Q: What does rev-vdW-DF2 give for barium tetrafluoroborate (space group #12)?
A: The volume of the conventional unit cell (Z = 2) is 280.5 Å³ and the volume per atom is 12.75 Å³.